crystal, symmetry, method, volume per atom [Å3/atom]
Zn4Au5Sc, P4/mmm, r2SCAN, 16
Ga3Cu2Ca4, C2/m, r2SCAN, 23
SnBi2ZrO6, R3, r2SCAN, 15
sodium bismuth titanate (NaBiTi2O6), C2/c, optPBE-vdW, 16